Calculated properties

Sr2ScTaS6 in P21/c
functional: r2SCAN meta-GGA
magnitude of e²qQ/h at the Sc site: 4.08 MHz
highest NQR transition frequency for Sc: 0.858 MHz
EFG tensor eigenvalue Vzz for Ta: 4.94 ×10²¹ V/m²
η of the EFG at Ta: 0.34
magnitude of e²qQ/h at the Ta site: 379 MHz
highest NQR transition frequency for Ta: 80.3 MHz

FeRhIrPd in P4mm
functional: r2SCAN meta-GGA
magnitude of e²qQ/h at the Pd site: 57.1 MHz
highest NQR transition frequency for Pd: 17.1 MHz

Mo2Fe5AlB2 in P4/mbm
functional: r2SCAN meta-GGA
magnitude of e²qQ/h at the Al site: 0.337 MHz
highest NQR transition frequency for Al: 0.101 MHz
EFG tensor eigenvalue Vzz for B: -0.17 ×10²¹ V/m²
η of the EFG at B: 0.20
magnitude of e²qQ/h at the B site: 0.165 MHz
highest NQR transition frequency for B: 0.083 MHz

La3UO6Cl3 in P63/m
functional: r2SCAN meta-GGA
magnitude of e²qQ/h at the Cl site: 4.34 MHz
highest NQR transition frequency for Cl: 2.33 MHz

SrNiGe in Pnma
functional: r2SCAN meta-GGA
magnitude of e²qQ/h at the Ni site: 11.4 MHz
highest NQR transition frequency for Ni: 6.00 MHz
EFG tensor eigenvalue Vzz for Ge: -11.6 ×10²¹ V/m²
η of the EFG at Ge: 0.87
magnitude of e²qQ/h at the Ge site: 54.8 MHz
highest NQR transition frequency for Ge: 8.55 MHz

NaGaGeTe3 in Cmcm
functional: r2SCAN+rVV10
magnitude of e²qQ/h at the Ga site: 19.4 MHz
highest NQR transition frequency for Ga: 10.2 MHz
EFG tensor eigenvalue Vzz for Ge: 3.07 ×10²¹ V/m²
η of the EFG at Ge: 0.22
magnitude of e²qQ/h at the Ge site: 14.6 MHz
highest NQR transition frequency for Ge: 2.42 MHz

SrCa2Ag2Ge2 in R-3m
functional: r2SCAN meta-GGA
magnitude of e²qQ/h at the Ca site: 1.14 MHz
highest NQR transition frequency for Ca: 0.245 MHz
EFG tensor eigenvalue Vzz for Ag: 17.8 ×10²¹ V/m²
η of the EFG at Ag: 0.00
EFG tensor eigenvalue Vzz for Ge: 0.74 ×10²¹ V/m²
η of the EFG at Ge: 0.00

Cs2KRuF6 in Fm-3m
functional: r2SCAN meta-GGA
magnitude of e²qQ/h at the K site: 0.626 MHz
highest NQR transition frequency for K: 0.313 MHz
EFG tensor eigenvalue Vzz for Ru: -24.0 ×10²¹ V/m²
η of the EFG at Ru: 0.00
magnitude of e²qQ/h at the Ru site: 267 MHz
highest NQR transition frequency for Ru: 80.0 MHz

Ca2MgAl3 in R-3m
functional: r2SCAN meta-GGA
magnitude of e²qQ/h at the Mg site: 0.878 MHz
highest NQR transition frequency for Mg: 0.263 MHz
EFG tensor eigenvalue Vzz for Al: 1.02 ×10²¹ V/m²
η of the EFG at Al: 0.62
magnitude of e²qQ/h at the Al site: 3.60 MHz
highest NQR transition frequency for Al: 1.01 MHz

Rb2CuFe(CN)6 in I4/mmm
functional: r2SCAN meta-GGA
magnitude of e²qQ/h at the Cu site: 86.3 MHz
highest NQR transition frequency for Cu: 43.2 MHz
EFG tensor eigenvalue Vzz for Fe: -0.106 ×10²¹ V/m²
η of the EFG at Fe: 0.00

BaCo2Ga3 in Cmcm
functional: r2SCAN meta-GGA
magnitude of e²qQ/h at the Co site: 18.4 MHz
highest NQR transition frequency for Co: 3.71 MHz

C32H20Cl4F6N4NiS2 in P-1
functional: r2SCAN+rVV10
magnitude of e²qQ/h at the S site: 28.9 MHz
highest NQR transition frequency for S: 14.6 MHz

MnAuZn4 in P6/mmm
functional: r2SCAN meta-GGA
magnitude of e²qQ/h at the Zn site: 9.87 MHz
highest NQR transition frequency for Zn: 2.96 MHz

Ca2Pt4CuGa3 in P-4m2
functional: r2SCAN meta-GGA
magnitude of e²qQ/h at the Cu site: 1.89 MHz
highest NQR transition frequency for Cu: 0.945 MHz

NaLi2YBi2 in P-3m1
functional: r2SCAN meta-GGA
magnitude of e²qQ/h at the Bi site: 33.6 MHz
highest NQR transition frequency for Bi: 5.61 MHz

Sc2MgAu in P4/mmm
functional: r2SCAN meta-GGA
magnitude of e²qQ/h at the Mg site: 5.13 MHz
highest NQR transition frequency for Mg: 1.54 MHz